Simulation summary

Crystal	Symmetry	Case	Method	Result
Ga2GeO4	Ama2	conduction-band electrons	HSE06 + SOC	Seebeck coefficient S at room temperature and doping concentration 1e+18 cm⁻³ -609 μV/K; Seebeck coefficient S at room temperature and doping concentration 1e+19 cm⁻³ -413 μV/K; Seebeck coefficient S at room temperature and doping concentration 1e+20 cm⁻³ -236 μV/K; Seebeck coefficient S at room temperature and doping concentration 1e+21 cm⁻³ -106 μV/K
BiSb (bismuth antimonide)	R3m	-	r²SCAN+rVV10	r2SCAN BTE mean free path Λ50 at 50% thermal conductivity accumulation at room temperature 30.1 nm; proportion of heat-carrying phonon scattering due to four-phonon interactions in an r2SCAN BTE calculation at room temperature 32.7 %